{"formula": "Fm-3m NbN(100) on P-4m2 Si3Ge(112) [diamond structure (110)]", "xc": "r²SCAN+rVV10", "shortest distance across [Å]": 2.61, "interface dipole [eV]": -2.06}
{"formula": "trigonal Si3N4(10-10) covered by orthorhombic V6Si5(011)", "xc": "r²SCAN+rVV10", "shortest distance across [Å]": 1.77, "interface dipole [eV]": -1.60}
{"formula": "SnSe(100) [Pnma] covered by Cu3Au-type NbIr3(111)", "xc": "r²SCAN+rVV10", "shortest distance across [Å]": 2.44, "interface dipole [eV]": 1.41}
{"formula": "I41/amd TiO2(112) on R-3c LaAlO3(01-12)", "xc": "r²SCAN+rVV10", "shortest distance across [Å]": 1.82}